Calculated properties

Calculations on BaTe2Tl2 in R-3m (temperature: 300) with HSE06+D3 yield a κL along the highest-κL direction (BTE, HSE06, 300 K) of 1.01 W m-1 K-1, an average isotopically pure lattice thermal conductivity at 300 K (BTE, HSE06) of 0.92 W m-1 K-1, a 4ph share of the total scattering rate of heat-carrying phonons at 300 K (HSE06 phonon BTE) of 11.0 %, a cutoff MFP giving half of the total lattice thermal conductivity at 300 K by the BTE with the HSE06 hybrid functional of 8.4 nm, a HSE06 lattice thermal conductivity in the a direction at 300 K from the phonon BTE of 0.87 W m-1 K-1 and a κph,b (300 K, HSE06 BTE) of 0.87 W m-1 K-1.

Calculations on O3ScV in Ibca (temperature: 300, grain: 50) with HSE06 (remark: without scattering by spins, k-mesh untested) yield a κL along the highest-κL direction (BTE, HSE06, 300 K) of 14.98 W m-1 K-1, an average isotopically pure lattice thermal conductivity at 300 K (BTE, HSE06) of 14.50 W m-1 K-1, a HSE06 lattice thermal conductivity in the a direction at 300 K from the phonon BTE of 14.98 W m-1 K-1, a κph,b (300 K, HSE06 BTE) of 14.86 W m-1 K-1 and a phonon thermal conductivity along c at 300 K from Boltzmann transport calculations with the HSE06 hybrid functional of 13.64 W m-1 K-1.

With HSE06, we obtain for ordered Mg0.2Zn0.8Te in I-4 (temperature: 300) a κL along the highest-κL direction (BTE, HSE06, 300 K) of 13.95 W m-1 K-1, an average isotopically pure lattice thermal conductivity at 300 K (BTE, HSE06) of 14.34 W m-1 K-1, a 4ph share of the total scattering rate of heat-carrying phonons at 300 K (HSE06 phonon BTE) of 19.2 %, a cutoff MFP giving half of the total lattice thermal conductivity at 300 K by the BTE with the HSE06 hybrid functional of 517.7 nm, a HSE06 lattice thermal conductivity in the a direction at 300 K from the phonon BTE of 13.95 W m-1 K-1 and a κph,b (300 K, HSE06 BTE) of 13.95 W m-1 K-1.

Calculations on MgAl2SiP4 in I-42m (temperature: 300) with HSE06 yield a κL along the highest-κL direction (BTE, HSE06, 300 K) of 43.68 W m-1 K-1, an average isotopically pure lattice thermal conductivity at 300 K (BTE, HSE06) of 44.32 W m-1 K-1, a 4ph share of the total scattering rate of heat-carrying phonons at 300 K (HSE06 phonon BTE) of 6.8 %, a cutoff MFP giving half of the total lattice thermal conductivity at 300 K by the BTE with the HSE06 hybrid functional of 231.5 nm, a HSE06 lattice thermal conductivity in the a direction at 300 K from the phonon BTE of 43.68 W m-1 K-1 and a κph,b (300 K, HSE06 BTE) of 43.68 W m-1 K-1.

Calculations on BeTe2Zn in P3m1 (temperature: 300) with HSE06 yield a κL along the highest-κL direction (BTE, HSE06, 300 K) of 15.63 W m-1 K-1, an average isotopically pure lattice thermal conductivity at 300 K (BTE, HSE06) of 14.56 W m-1 K-1, a 4ph share of the total scattering rate of heat-carrying phonons at 300 K (HSE06 phonon BTE) of 13.6 %, a cutoff MFP giving half of the total lattice thermal conductivity at 300 K by the BTE with the HSE06 hybrid functional of 112.3 nm, a HSE06 lattice thermal conductivity in the a direction at 300 K from the phonon BTE of 15.63 W m-1 K-1 and a κph,b (300 K, HSE06 BTE) of 15.63 W m-1 K-1.

Calculations on Ir2MgS4 in Fd-3m (temperature: 300) with HSE06 yield a κL along the highest-κL direction (BTE, HSE06, 300 K) of 33.63 W m-1 K-1, an average isotopically pure lattice thermal conductivity at 300 K (BTE, HSE06) of 33.99 W m-1 K-1, a 4ph share of the total scattering rate of heat-carrying phonons at 300 K (HSE06 phonon BTE) of 2.9 %, a cutoff MFP giving half of the total lattice thermal conductivity at 300 K by the BTE with the HSE06 hybrid functional of 288.5 nm, a HSE06 lattice thermal conductivity in the a direction at 300 K from the phonon BTE of 33.63 W m-1 K-1 and a κph,b (300 K, HSE06 BTE) of 33.63 W m-1 K-1.

With HSE06, we obtain for BaCuLaO5Sm in Cmmm (temperature: 300) (remark: without scattering by spins) a κL along the highest-κL direction (BTE, HSE06, 300 K) of 2.93 W m-1 K-1, an average isotopically pure lattice thermal conductivity at 300 K (BTE, HSE06) of 2.57 W m-1 K-1, a HSE06 lattice thermal conductivity in the a direction at 300 K from the phonon BTE of 2.46 W m-1 K-1, a κph,b (300 K, HSE06 BTE) of 2.30 W m-1 K-1 and a phonon thermal conductivity along c at 300 K from Boltzmann transport calculations with the HSE06 hybrid functional of 2.93 W m-1 K-1.

Calculations on Mg4O9V2 in P-3c1 with HSE06 yield a κL along the highest-κL direction (BTE, HSE06, 300 K) of 5.36 W m-1 K-1.